Computed values

| Formula | Space group | Method | Result |
|---|---|---|---|
| orthorhombic KNa2MgH5 | Immm | r2SCAN shifted to the HSE06 gap | refractive index at long wavelengths 1.69; electronic permittivity 2.85; refractive index at 589 nm 1.73; birefringence at long wavelengths 0.009; birefringence at 589 nm 0.011; Abbe number 22 |
| Tl2RaBr8 | C2/m | r2SCAN+rVV10 shifted to the HSE06 gap | refractive index at long wavelengths 2.01; electronic permittivity 4.05; refractive index at 589 nm 2.17; birefringence at long wavelengths 0.152; birefringence at 589 nm 0.186; onset of direct absorption at 1 per μm 2.49 eV |
| C4H8BF4LiO | P21/c | r2SCAN+rVV10 shifted to the HSE06 gap | refractive index at long wavelengths 1.45; electronic permittivity 2.10; refractive index at 589 nm 1.46; birefringence at long wavelengths 0.019; birefringence at 589 nm 0.020; Abbe number 91 |
| monoclinic Na3TbMo2O6 | C2/m | r2SCAN+U shifted to the HSE06 gap | refractive index at long wavelengths 2.03; electronic permittivity 4.11; refractive index at 589 nm 2.09; birefringence at long wavelengths 0.155; birefringence at 589 nm 0.184; Abbe number 22 |
| monoclinic Li2VO2F2 | Cm | r2SCAN+U shifted to the HSE06 gap | refractive index at long wavelengths 1.85; electronic permittivity 3.42; refractive index at 589 nm 1.94; birefringence at long wavelengths 0.100; birefringence at 589 nm 0.176; onset of direct absorption at 1 per μm 2.72 eV |
| orthorhombic KInSe | Cmcm | r2SCAN+rVV10 shifted to the HSE06 gap | refractive index at long wavelengths 3.39; electronic permittivity 11.5; birefringence at long wavelengths 2.253; birefringence at 589 nm 1.690; onset of direct absorption at 1 per μm 0.64 eV |
| Y2SiCl2 | P-3m1 | r2SCAN+rVV10 shifted to the HSE06 gap | refractive index at long wavelengths 3.61; electronic permittivity 13.1; birefringence at long wavelengths 1.345; birefringence at 589 nm 1.849; onset of direct absorption at 1 per μm 0.82 eV |
| monoclinic Ba2Pt3O8 | C2/m | r2SCAN shifted to the HSE06 gap | refractive index at long wavelengths 2.24; electronic permittivity 5.01; refractive index at 589 nm 2.34; birefringence at long wavelengths 0.203; birefringence at 589 nm 0.237; onset of direct absorption at 1 per μm 2.66 eV |
| KNaTeO4 | P21/m | r2SCAN shifted to the HSE06 gap | refractive index at long wavelengths 1.62; electronic permittivity 2.64; refractive index at 589 nm 1.65; birefringence at long wavelengths 0.043; birefringence at 589 nm 0.043; Abbe number 33 |
| orthorhombic thallium(I) difluorophosphate | Cmcm | r2SCAN+rVV10 shifted to the HSE06 gap | refractive index at long wavelengths 1.68; electronic permittivity 2.84; refractive index at 589 nm 1.71; birefringence at long wavelengths 0.080; birefringence at 589 nm 0.086; Abbe number 40 |
| orthorhombic Ba2CaCl6 | Immm | r2SCAN+rVV10 shifted to the HSE06 gap | refractive index at long wavelengths 1.71; electronic permittivity 2.94; refractive index at 589 nm 1.74; birefringence at long wavelengths 0.006; birefringence at 589 nm 0.006; Abbe number 47 |
| rhombohedral ordered NaBr0.2Cl0.8 | R-3m | r2SCAN shifted to the HSE06 gap | refractive index at long wavelengths 1.61; electronic permittivity 2.59; refractive index at 589 nm 1.63; birefringence at long wavelengths 0.000; birefringence at 589 nm 0.000; Abbe number 45 |
| SrLa2O4 | Cmcm | r2SCAN shifted to the HSE06 gap | refractive index at long wavelengths 1.95; electronic permittivity 3.80; refractive index at 589 nm 1.99; birefringence at long wavelengths 0.053; birefringence at 589 nm 0.058; Abbe number 36 |
| trigonal RbKPuCl6 | P-31c | r2SCAN+rVV10 shifted to the HSE06 gap | refractive index at long wavelengths 1.64; electronic permittivity 2.69; refractive index at 589 nm 1.67; birefringence at long wavelengths 0.040; birefringence at 589 nm 0.047; Abbe number 26 |
| monoclinic RbNa2TlI4 | P2/m | r2SCAN shifted to the HSE06 gap + SOC | refractive index at long wavelengths 1.97; electronic permittivity 3.89; refractive index at 589 nm 2.06; birefringence at long wavelengths 0.054; birefringence at 589 nm 0.069; Abbe number 14 |
| orthorhombic FeSe4O10 | Pnc2 | r2SCAN+U shifted to the HSE06 gap | refractive index at long wavelengths 3.74; electronic permittivity 14.0; refractive index at 589 nm 1.63; birefringence at long wavelengths 1.949; birefringence at 589 nm 0.887; onset of direct absorption at 1 per μm 0.54 eV |
| Pd2HfF8 | C2/m | r2SCAN shifted to the HSE06 gap | refractive index at long wavelengths 1.70; electronic permittivity 2.89; refractive index at 589 nm 1.75; birefringence at long wavelengths 0.203; birefringence at 589 nm 0.268; Abbe number 19 |
| CsCaUCl6 | P-31c | r2SCAN+U shifted to the HSE06 gap | refractive index at long wavelengths 1.61; electronic permittivity 2.58; refractive index at 589 nm 1.63; birefringence at long wavelengths 0.016; birefringence at 589 nm 0.019; Abbe number 26 |
| monoclinic C2H7AgN6O | P2_1/c | r2SCAN+rVV10 shifted to the HSE06 gap | refractive index at long wavelengths 1.76; electronic permittivity 3.11; refractive index at 589 nm 1.80; birefringence at long wavelengths 0.223; birefringence at 589 nm 0.238; Abbe number 35 |
| Cs2SiTe2Se | C2/m | r2SCAN+rVV10 shifted to the HSE06 gap | refractive index at long wavelengths 2.13; electronic permittivity 4.53; refractive index at 589 nm 2.26; birefringence at long wavelengths 0.206; birefringence at 589 nm 0.294; onset of direct absorption at 1 per μm 2.86 eV |
| monoclinic Mg2TaNi3Bi3 | Cc | r2SCAN shifted to the HSE06 gap | refractive index at long wavelengths 5.28; electronic permittivity 27.9; refractive index at 589 nm 4.33; birefringence at long wavelengths 0.106; birefringence at 589 nm 0.249; onset of direct absorption at 1 per μm 0.60 eV |
| PtAuF6 | P-1 | r2SCAN shifted to the HSE06 gap | refractive index at long wavelengths 1.96; electronic permittivity 3.86; refractive index at 589 nm 2.12; birefringence at long wavelengths 0.228; birefringence at 589 nm 0.352; onset of direct absorption at 1 per μm 2.41 eV |
| K3MoO3(PO4) | C2/m | r2SCAN shifted to the HSE06 gap | refractive index at long wavelengths 1.74; electronic permittivity 3.02; refractive index at 589 nm 1.77; birefringence at long wavelengths 0.088; birefringence at 589 nm 0.097; Abbe number 35 |
| rhombohedral Na3VO3Se | R3c | r2SCAN shifted to the HSE06 gap | refractive index at long wavelengths 1.92; electronic permittivity 3.70; refractive index at 589 nm 2.00; birefringence at long wavelengths 0.132; birefringence at 589 nm 0.186; Abbe number 17 |
| monoclinic C4H14N2O6S2Zn | C2/c | r2SCAN+rVV10 shifted to the HSE06 gap | refractive index at long wavelengths 1.59; electronic permittivity 2.52; refractive index at 589 nm 1.60; birefringence at long wavelengths 0.046; birefringence at 589 nm 0.048; Abbe number 56 |
| Na2LiI3 | Immm | r2SCAN+rVV10 shifted to the HSE06 gap | refractive index at long wavelengths 1.90; electronic permittivity 3.61; refractive index at 589 nm 1.95; birefringence at long wavelengths 0.001; birefringence at 589 nm 0.002; Abbe number 25 |
| trigonal YbTiSbO6 | P312 | r2SCAN shifted to the HSE06 gap | refractive index at long wavelengths 1.91; electronic permittivity 3.64; refractive index at 589 nm 1.93; birefringence at long wavelengths 0.074; birefringence at 589 nm 0.076; Abbe number 49 |
| orthorhombic CsLi2Cl3 | Pbcn | r2SCAN+rVV10 shifted to the HSE06 gap | refractive index at long wavelengths 1.62; electronic permittivity 2.63; refractive index at 589 nm 1.64; birefringence at long wavelengths 0.004; birefringence at 589 nm 0.004; Abbe number 51 |
| triclinic Co3F8·2H2O | P-1 | r2SCAN+U shifted to the HSE06 gap | refractive index at long wavelengths 1.66; electronic permittivity 2.75; refractive index at 589 nm 1.79; birefringence at long wavelengths 0.099; birefringence at 589 nm 0.292; onset of direct absorption at 1 per μm 1.96 eV |
| Cs3Sb2Br3Cl6 | P-3m1 | r2SCAN+rVV10 shifted to the HSE06 gap | refractive index at long wavelengths 2.05; electronic permittivity 4.20; refractive index at 589 nm 2.22; birefringence at long wavelengths 0.023; birefringence at 589 nm 0.008; Abbe number 6.3 |
| orthorhombic Rb7NbAs4 | Pmn2_1 | r2SCAN+rVV10 shifted to the HSE06 gap | refractive index at long wavelengths 2.50; electronic permittivity 6.24; refractive index at 589 nm 3.26; birefringence at long wavelengths 0.049; birefringence at 589 nm 0.693; onset of direct absorption at 1 per μm 1.80 eV |
| rhombohedral Cs2RbAg3P2 | R-3m | r2SCAN+rVV10 shifted to the HSE06 gap | refractive index at long wavelengths 2.58; electronic permittivity 6.66; refractive index at 589 nm 3.06; birefringence at long wavelengths 0.077; birefringence at 589 nm 0.238; onset of direct absorption at 1 per μm 2.29 eV |